DFT results

La4Pt2Au (space group No. 141) / r2SCAN / field gradient Vzz (La) 2.51 ×10²¹ V/m² / quadrupole coupling size (La) 12.5 MHz / highest NQR line (La) 2.57 MHz